orthorhombic Th<sub>2</sub>RuN<sub>3</sub> (Immm), element: N by PET-MAD, harmonic, at constant volume, on a structure that the potential relaxed and DFT didn't → harmonic phonon heat capacity at 298 K calculated with a machine-learned potential 125.4 J/(mol K)
trigonal RbAu<sub>3</sub>S<sub>2</sub> (P-3m1), element: Rb by a learned potential, harmonic, at constant volume, on a structure that the potential relaxed and DFT didn't → harmonic phonon heat capacity at 298 K calculated with a machine-learned potential 140.4 J/(mol K)
triclinic Ag<sub>3</sub>BiS<sub>3</sub> (P-1) by PET-MAD, harmonic, at constant volume, on a structure that the potential relaxed and DFT didn't → harmonic phonon heat capacity at 298 K calculated with a machine-learned potential 166.6 J/(mol K)
Ba3CdON2 (P4/mmm, #123) by a learned potential, harmonic, at constant volume, on a structure that the potential relaxed and DFT didn't → harmonic phonon heat capacity at 298 K calculated with a machine-learned potential 159.6 J/(mol K)
hexagonal Ni<sub>6</sub>Si<sub>2</sub>B (P-62m) by a learned potential, harmonic, at constant volume, on a structure that the potential relaxed and DFT didn't → harmonic phonon heat capacity at 298 K calculated with a machine-learned potential 193.5 J/(mol K)
RbFe2Te3 (Cmcm) by PET-OMat, harmonic, at constant volume, on a structure that the potential relaxed and DFT didn't → harmonic phonon heat capacity at 298 K calculated with a machine-learned potential 144.6 J/(mol K)
Tl2PtBr4 (P4/mmm) by a learned potential, harmonic, at constant volume, on a structure that the potential relaxed and DFT didn't → harmonic phonon heat capacity at 298 K calculated with a machine-learned potential 170.1 J/(mol K)
GdOF (Pnma) by a learned potential, harmonic, at constant volume, on a structure that the potential relaxed and DFT didn't → harmonic phonon heat capacity at 298 K calculated with a machine-learned potential 63.3 J/(mol K)
trigonal BaMg<sub>2</sub>P<sub>2</sub> (P-3m1), element: Ba by a learned potential, harmonic, at constant volume, on a structure that the potential relaxed and DFT didn't → harmonic phonon heat capacity at 298 K calculated with a machine-learned potential 113.5 J/(mol K)
rhombohedral ordered K<sub>0.5</sub>Na<sub>2.5</sub>AlF<sub>6</sub> (R3) by a learned potential, harmonic, at constant volume, on a structure that the potential relaxed and DFT didn't → harmonic phonon heat capacity at 298 K calculated with a machine-learned potential 208 J/(mol K)
cubic HfH (hafnium monohydride) (F-43m), element: H by a learned potential, harmonic, at constant volume, on a structure that the potential relaxed and DFT didn't → harmonic phonon heat capacity at 298 K calculated with a machine-learned potential 26.8 J/(mol K)
tetragonal CuBe<sub>2</sub>InTe<sub>4</sub> (I-4) by a learned potential, harmonic, at constant volume, on a structure that the potential relaxed and DFT didn't → harmonic phonon heat capacity at 298 K calculated with a machine-learned potential 179.2 J/(mol K)
tetragonal PbThSe (P4/nmm) by PET-MAD, harmonic, at constant volume, on a structure that the potential relaxed and DFT didn't → harmonic phonon heat capacity at 298 K calculated with a machine-learned potential 73.2 J/(mol K)
Ag2TaVO6 (P21) by a learned potential, harmonic, at constant volume, on a structure that the potential relaxed and DFT didn't → harmonic phonon heat capacity at 298 K calculated with a machine-learned potential 198 J/(mol K)
monoclinic LiH<sub>3</sub>SeO<sub>5</sub> (Cc) by a learned potential, harmonic, at constant volume, on a structure that the potential relaxed and DFT didn't → harmonic phonon heat capacity at 298 K calculated with a machine-learned potential 137 J/(mol K)
Ti6Nb7Mo3Cu2 (P4mm) by PET-MAD, harmonic, at constant volume, on a structure that the potential relaxed and DFT didn't → harmonic phonon heat capacity at 298 K calculated with a machine-learned potential 427 J/(mol K)